## Al₄CdAs₂P₂S (space group #6)
PET-OMAD-S (machine-learned potential) results
unit cell volume (20 atoms): 442.1 Å³

## Zr₃Cu₄Ga₄ intermetallic (space group #71)
r²SCAN results
volume of the conventional unit cell: 347.2 Å³
number of atoms in the cell: 22

## lead zirconium titanium oxide (Pb₂ZrTiO₆) (space group #99)
HSE results
unit-cell volume: 137.6 Å³
number of atoms in the cell: 10

## DyMn₆In₆ intermetallic (space group #71)
GGA-PBE results
cell volume V (Z = 2): 486.2 Å³
volume per atom: 18.70 Å³

## BaLaZn₄ intermetallic (space group #44)
r²SCAN results
volume of the conventional unit cell (12 atoms): 290.9 Å³

## NbPtCu intermetallic (space group #187)
PET-OMAD-S (machine-learned potential) results
conventional cell volume (Z = 1): 43.70 Å³
volume per atom: 14.57 Å³

## rocksalt MgO
rigid-ion Morse (force field) results
conventional cell volume (Z = 4): 76.24 Å³
volume per atom: 9.530 Å³

## scandium silver sulfide (ScAgS₂) (space group #156)
GGA-PBEsol results
unit cell volume: 80.21 Å³
number of atoms in the cell: 4
volume per atom: 20.05 Å³

## TaRhCu₄ intermetallic (space group #216)
r2SCAN+rVV10 results
unit cell volume (24 atoms): 298.6 Å³
volume per atom: 12.44 Å³

## double perovskite TiNiLa₂O₆
r2SCAN+U results
cell volume V: 243.6 Å³
number of formula units Z: 2

## V₆Mo₃MnCr₂ intermetallic (space group #65)
HISS results
volume of the unit cell: 308.7 Å³
number of formula units Z: 2

## Ba2ScRuO6 (space group Fm-3m)
r²SCAN results
cell volume V: 538.8 Å³
number of formula units Z: 4

## VW₂S₅Te (space group #156)
r2SCAN+D3(BJ) results
unit-cell volume (9 atoms): 169.8 Å³

## Ni₂La₂Ca₄SrBa (space group #139)
r²SCAN results
unit-cell volume (20 atoms): 735.1 Å³
volume per atom: 36.75 Å³

## beryllium indium iodide (BeInI₄) (space group #16)
r2SCAN+rVV10 results
conventional cell volume (12 atoms): 485.9 Å³

## alpha-PbO2-type GeO₂
SCAN results
unit cell volume: 110.0 Å³
number of formula units Z: 4
volume per atom: 9.170 Å³

## Sc₁₂Ni₃N₁₂H₂ (space group #11)
r²SCAN results
unit cell volume (Z = 2): 622.3 Å³

## rock-salt GaN (space group Fm-3m)
LAK results
volume of the conventional unit cell (8 atoms): 76.84 Å³

## MnCoNiCd intermetallic (space group #216)
DFT-LDA results
unit-cell volume: 197.7 Å³
number of formula units Z: 4

## YRhAl₅ intermetallic (space group #123)
r2SCAN+rVV10 results
conventional cell volume (Z = 1): 125.1 Å³

## hafnium phosphide (HfP₂) (space group #191)
r²SCAN results
volume of the conventional unit cell (Z = 1): 47.69 Å³

## TaLi₂OF₅ (space group #144)
GGA-PBE results
volume of the conventional unit cell (Z = 3): 305.4 Å³
volume per atom: 11.31 Å³

## Nb₅CrMn₄ intermetallic (space group #123)
PET-OMat-S (machine-learned potential) results
volume of the unit cell: 145.9 Å³
number of formula units Z: 1
volume per atom: 14.59 Å³

## Ru₆Pd₅Ni intermetallic (space group #71)
GGA-PBEsol results
unit cell volume (24 atoms): 326.3 Å³

## zinc oxide (ZnO) (space group #216)
PET-MAD-S 1.6 (machine-learned potential) results
unit cell volume (Z = 4): 94.31 Å³

## Ca2HgF6 (space group Immm)
DFT-LDA results
cell volume (18 atoms): 233.8 Å³

## TiK₂At₆ (space group #225)
r2SCAN+rVV10 results
unit cell volume: 1530 Å³
number of atoms in the cell: 36
volume per atom: 42.49 Å³

## Zr₄Ni₅Au₃Sn₄ intermetallic (space group #215)
vdW-DF2 results
unit-cell volume: 305.1 Å³
number of formula units Z: 1

## AmNaP₂S₆ (space group #2)
r²SCAN results
volume of the unit cell (20 atoms): 471.6 Å³

## Zn₂HgSe₂Te (space group #156)
r2SCAN+rVV10 results
unit-cell volume: 158.1 Å³
number of atoms in the cell: 6
volume per atom: 26.34 Å³

## CdSiSe₂ (space group #187)
DFT-LDA results
unit-cell volume: 198.5 Å³
number of formula units Z: 2

## W₄Se₇Te (space group #156)
GFN1-xTB (tight binding) results
cell volume V: 226.2 Å³
number of formula units Z: 1
volume per atom: 18.85 Å³